crystal  space group  system  experimental value  theory  remark  result
Ti$_{2}$Ta$_{2}$Ir  I4/mmm  -  -  DFT-r2SCAN  -  Im ε$_{inter}$ at ħω = 0.5 eV 63; Im ε$_{inter}$ at ħω = 0.75 eV 54; Im ε$_{inter}$ at ħω = 1 eV 54; Im ε$_{inter}$ at ħω = 1.25 eV 43; Im ε$_{inter}$ at ħω = 1.5 eV 37; Im ε$_{inter}$ at ħω = 2 eV 20
RbTl$_{2}$V$_{3}$F$_{12}$  R$\bar{3}$m  -  -  r2SCAN+U shifted to the HSE06 gap  -  refractive index at 589 nm (E ⊥ c) 1.60; n (E ∥ c, λ = 589 nm) 1.66
Ca3Si2P4  P21/c  -  -  DFT-r2SCAN  -  highest polar LO phonon frequency 516 cm-1
HgAs$_{2}$O$_{6}$  P$\bar{3}$1m  negative charge carriers (e⁻)  -  r2SCAN + SOC  -  max. power factor/τ (T = 300 K) 2.0 ×10¹⁰ W/(m K² s); max. power factor/τ (T = 600 K) 5.4 ×10¹⁰ W/(m K² s); max. power factor/τ (T = 900 K) 9.7 ×10¹⁰ W/(m K² s)
Ni$_{2}$Ga$_{2}$Al  P$\bar{3}$m1  -  -  DFT-r2SCAN  -  superconducting transition temperature for μ* = 0.10 0.00 K; superconducting transition temperature for μ* = 0.16 0.00 K
Zn$_{5}$Te$_{4}$S  Imm2  Te monovacancy, 4d position, fractional coordinates 0, 0.3, 0.29, optimal growth conditions for forming this defect  -  r2SCAN+rVV10 with HSE06 band edges  -  defect formation energy at mid-gap 1.97 eV
TaFeCoPt  Pmmm  -  -  DFT-r2SCAN  -  bulk resistivity times mean free path along the axis where the product is largest 19.1 ×10⁻¹⁶ Ω m²; current spin polarization -58 %
K$_{2}$Na$_{2}$MgZn$_{3}$P$_{4}$  Fmm2  +3% [100] uniaxial strain  -  DFT-HSE06  -  average volume per atom 22.1 Å³ per atom
LuY$_{3}$O$_{6}$  C2  O monovacancy, on the 4c site with fractional coordinates (0.14, 0.38, 0.26)  -  r2SCAN with HSE06 band edges  -  300 K emission peak width (FWHM) for capture of a VBM hole by the +1 charge state 0.58 eV
MgIn$_{2}$Se$_{2}$S$_{2}$  R$\bar{3}$m  -  -  r2SCAN+rVV10  without LO-TO splitting  maximum zone-center phonon frequency (no LO-TO splitting) 406 cm-1
CaCuAs  P63/mmc  holes  -  HSE06 + SOC  -  S at carrier concentration 1e+18 cm⁻³ and T = 600 K 341 μV K⁻¹; S at carrier concentration 1e+19 cm⁻³ and T = 600 K 237 μV K⁻¹; S at carrier concentration 1e+20 cm⁻³ and T = 600 K 106 μV K⁻¹
Sc3MgRh4  R-3m  -  -  DFT-r2SCAN  -  average Bader volume per Sc atom 9.9 Å³; average Bader volume per Mg atom 5.4 Å³; average Bader volume per Rh atom 23.3 Å³
Ca$_{4}$BiI$_{5}$  C2/m  -  -  r2SCAN+rVV10  -  ΔE$_{f}$ -1.67 eV/atom
Ba2Au3Sn4Bi  P-4m2  -  -  DFT-r2SCAN  -  modulus of the bismuth nuclear quadrupole coupling e²Qq/h 417 MHz; highest Bi NQR frequency 69.6 MHz
ZrCu2Ni2Ga  Imm2  +1% biaxial strain in the (001) plane  -  DFT-HSE06  -  average volume per atom 13.5 Å³ per atom
film of tetragonal GeO$_{2}$(110) on cubic GaSb(110)  -  -  -  r2SCAN+rVV10  -  interface separation energy 1.09 J m-2; minimum distance across the interface d$_{min}$ 1.98 Å; potential step due to the interface dipole 1.20 eV
Mg$_{2}$NiGe$_{2}$  C2/m  -  -  DFT-r2SCAN  -  stiffness matrix element C$_{44}$ 23.3 GPa; stiffness matrix element C$_{55}$ 66.0 GPa; stiffness matrix element C$_{66}$ 26.2 GPa; stiffness matrix element C$_{15}$ 5.8 GPa; stiffness matrix element C$_{25}$ 13.0 GPa; stiffness matrix element C$_{35}$ -2.0 GPa
PaVO$_{5}$  C2/c  -  -  DFT-r2SCAN  -  E$_{hull}$ 0.0 meV per atom; E$_{coh}$ per atom 6.78 eV/atom; crystal density 5.04 g cm⁻³; formation energy with SOC -3.193 eV/atom
Li$_{2}$CuAsO$_{4}$  Pmn2$_{1}$  -  -  r2SCAN shifted to the HSE06 gap  -  calculated excess of the optical onset over the energy gap 0.34 eV; threshold energy for direct absorption of 10 per micrometer 4.58 eV; coefficient of direct absorption for 589 nm light 0.00 per μm; theoretical maximum power conversion efficiency of a 0.5 μm thick solar cell from direct absorption 5.4 %
TiSi2-type RuAl$_{2}$  -  -  -  DFT-r2SCAN  -  pressure coefficient dω/dp of the highest optical phonon 3.4 cm-1/GPa; mode Grüneisen parameter γ of the highest optical phonon 1.31; minimum mode Grüneisen parameter for frequencies at or above 50 cm-1 0.8; K$_{0}$ 183 GPa
Ba6AsP3  R3  -  -  r2SCAN + SOC  The undoped crystal's own electrons and holes change the coefficient by 10 μV/K or more up to 10¹⁸ per cm³ at 900 K, and the second set's often at heavier doping and lower temperature too. Those values hang on the gap, and on giving electrons and holes the same relaxation time. r2SCAN usually makes a gap too narrow. HSE06 gives these bands a gap of 1.43 eV  relaxation-time-normalized electrical conductivity of the undoped crystal parallel to the a axis at 900 K 0.010 ×10¹⁸ per Ω m s; c-axis electrical conductivity per relaxation time σ/τ of the undoped material at 900 K 0.017 ×10¹⁸ per Ω m s
Ra$_{3}$CdNb$_{2}$O$_{9}$  P$\bar{3}$m1  -  -  DFT-r2SCAN  -  calculated direct band gap with SOC 3.51 eV
AgAu$_{4}$  Immm  -  -  DFT-r2SCAN  -  Ag 4d electron count per atom (filled states) 9.9; normalized first moment of the occupied Ag 4d projected density of states about E$_{F}$ -4.62 eV; Au 5d electron count per atom (filled states) 9.8; normalized first moment of the occupied Au 5d projected density of states about E$_{F}$ -4.28 eV
Zr$_{4}$O$_{5}$N$_{2}$  I4cm  -  -  DFT-r2SCAN  -  average electron effective mass 0.86 m₀
hexagonal BaCl$_{2}$  -  -  BaCl2 (Pnma): density 3.9 g/cm³ (given as relative density), bulk modulus 47.2 GPa  r2SCAN+rVV10  -  modulus of rigidity 17.3 GPa; tensile modulus 45.2 GPa; Poisson's ratio ν 0.31; crystal density 4.00 g cm⁻³; hydrostatic bulk modulus 39.4 GPa; universal anisotropy factor A$_{U}$ 0.07
Y4IrCl5 (yttrium iridium chloride)  C2/m, #12  -  -  r2SCAN+rVV10  -  orbital-resolved DOS at E$_{F}$ for Y 4d (eV⁻¹ per Y atom) 0.65; orbital-resolved DOS at E$_{F}$ for Ir 5d (eV⁻¹ per Ir atom) 0.091; orbital-resolved DOS at E$_{F}$ for Cl 3p (eV⁻¹ per Cl atom) 0.035
Ba$_{7}$ZrCa$_{4}$Au$_{4}$  Imm2  dopants far apart  -  DFT-r2SCAN  -  average DOS within approximately ±0.4 eV of the Fermi level 0.970 states/eV per atom
TiNiAs  P$\bar{6}$2m  -  -  DFT-r2SCAN  -  Drude plasma energy ħΩ_p 0.63 eV; Fermi-surface rms average of v$_{F}$ 1.57 ×10⁵ m/s; bulk resistivity × electron mean free path 235 ×10⁻¹⁶ Ω m²; minimum plasma frequency 0.61 eV; maximum plasma frequency 0.67 eV; product of bulk resistivity and mean free path (ρ$_{0λ}$) along the optimal axis 234 ×10⁻¹⁶ Ω m²
V$_{8}$Mn$_{2}$Fe  C2/m  -  -  DFT-r2SCAN  -  modulus of rigidity 81 GPa
TaFeRu$_{2}$  Fm$\bar{3}$m  -  -  DFT-r2SCAN  -  orbital-resolved DOS at E$_{F}$ for Ta 5d (eV⁻¹ per Ta atom) 0.20; orbital-resolved DOS at E$_{F}$ for Fe 3d (eV⁻¹ per Fe atom) 0.22; orbital-resolved DOS at E$_{F}$ for Ru 4d (eV⁻¹ per Ru atom) 0.18
SrPd$_{4}$In$_{2}$  I4/mcm  -  -  DFT-r2SCAN  -  real dielectric function ε$_{1}$(633 nm) -6.8; absorptive part ε$_{2}$ of the complex permittivity for 633 nm light 14
PbSn$_{2}$Se$_{3}$  P$\bar{3}$m1  -  -  r2SCAN+rVV10  -  orbital-resolved DOS at E$_{F}$ for Pb 6s (eV⁻¹ per Pb atom) 0.001; orbital-resolved DOS at E$_{F}$ for Pb 6p (eV⁻¹ per Pb atom) 0.008; orbital-resolved DOS at E$_{F}$ for Sn 5s (eV⁻¹ per Sn atom) 0.002; orbital-resolved DOS at E$_{F}$ for Sn 5p (eV⁻¹ per Sn atom) 0.007; orbital-resolved DOS at E$_{F}$ for Se 4p (eV⁻¹ per Se atom) 0.004